Calculated properties

formula, functional, remark, result
trigonal praseodymium oxysulfide (01-11) covered by cubic lanthanum monoselenide (100), r2SCAN+rVV10 with HSE06 band edges, this method failed a lab check: a barrier's change between two metals on one substrate; 4f levels left out, n-type SBH 0.384 eV; p-type SBH 3.49 eV
Rh2Sn on AlN(000-1), r2SCAN with HSE06 band edges, this method failed its lab check, n-type SBH 3.95 eV; p-type SBH 1.66 eV
yttrium monoselenide/silicon(110) stack, r2SCAN with HSE06 band edges, this method failed its lab check, n-type SBH 0.85 eV; p-type SBH 0.27 eV
Im-3m W(111) on Cmc21 Ca3Ti2O7(100), r2SCAN+rVV10 with HSE06 band edges, this method failed a lab check: a barrier's change between two metals on one substrate, n-type SBH 0.241 eV; p-type SBH 3.79 eV
cubic cadmium sulfide (100) covered by cubic titanium nitride (100), r2SCAN+rVV10 with HSE06 band edges, this method failed a lab check: a barrier's change between two metals on one substrate, n-type SBH -0.236 eV; p-type SBH 2.35 eV
Pnma TiSi(210) on Fm-3m SrS(100), r2SCAN+rVV10 with HSE06 band edges, this method failed a lab check: a barrier's change between two metals on one substrate, n-type SBH 1.04 eV; p-type SBH 2.38 eV
film of amorphous MgSrO2 on gallium nitride, r2SCAN with hybrid band edges, a learned potential made the glass; this method failed a lab check: barrier for electrons, electron injection barrier 1.052 eV
ZrNi2Si2/aluminum nitride (0001) stack, r2SCAN with HSE06 band edges, this method failed its lab check, n-type SBH 2.47 eV; p-type SBH 3.14 eV